First-principles data

- Mo₂AsS₂ in P2₁/m, no. 11: SevenNet-l3i5 (machine-learned potential) unit-cell volume 172.0 Å³, number of formula units Z 2
- MoAl3 in Pm-3m: PBE unit-cell volume 61.28 Å³, number of atoms in the cell 4
- Ga6N5P in Cm: GFN1-xTB (tight binding) unit-cell volume 349.1 Å³, number of atoms in the cell 24
- Zr₃Te₂ in I4/mmm, no. 139: rev-vdW-DF2 unit-cell volume 251.2 Å³, number of atoms in the cell 10
- Rb₂PbTe₂ in Ibam, no. 72: r²SCAN unit-cell volume 944.0 Å³, number of formula units Z 4, volume per atom 47.20 Å³
- ZrSn₃Se₈ in P3̄m1, no. 164: rVV10 unit-cell volume 321.9 Å³, number of formula units Z 1, volume per atom 26.83 Å³
- SrLaPd2As2 in P-3m1: vdW-DF3-opt2 unit-cell volume (6 atoms) 137.2 Å³
- Ga₃BAs₄ in P4̄m2, no. 115: PET-MAD-S 1.6+D3(BJ) (machine-learned potential) unit-cell volume (8 atoms) 159.7 Å³
- Sc₂Zn₃Si in Fmmm, no. 69: r²SCAN unit-cell volume 803.8 Å³, number of atoms in the cell 48
- Tb₂Mn₁₂Si₇ in P6̄, no. 174: PBE unit-cell volume 290.0 Å³, number of formula units Z 1
- ZrTi₃Sn₂C₂ in P3m1, no. 156: r²SCAN unit-cell volume 125.4 Å³, number of formula units Z 1
- MnRhIr in Pnma, no. 62: r²SCAN unit-cell volume 165.2 Å³, number of formula units Z 4, volume per atom 13.77 Å³